DFT results

CaFeV(P2O7)2 (P1) | r2SCAN+U | mean electron effective mass: 45.00 m_e